Simulation summary

Sr2AgAl (P21/m) | PET-OMat-S (machine-learned potential) (remark: doubtful: it relaxed to a cell whose proportions differ from the given one's by over 8%) | cell volume V 266.1 Å³ | number of atoms in the cell 8 | volume per atom 33.27 Å³
Ti₃MoZn₂ (Cmmm, orthorhombic) | HSE06 | volume of the unit cell (12 atoms) 187.2 Å³ | volume per atom 15.60 Å³